Simulation summary

According to r2SCAN, In4 O12 Sn3 [P1, no. 1] has a peak electromechanical coupling k² of the shear thickness mode of 1.2 %, a highest transverse thin-film piezoelectric coefficient e31,f of 0.48 C/m2 and a maximum piezoelectric energy-harvesting figure of merit (FOM) of 1.4 GPa.
According to r2SCAN+rVV10, Ag2BaSnS4(001) [I222]/Ta2O5(111) [C2/c] has an interfacial work of separation of 0.723 J m⁻², a d_min (film–substrate) of 2.68 Å and an interface dipole of -0.108 eV.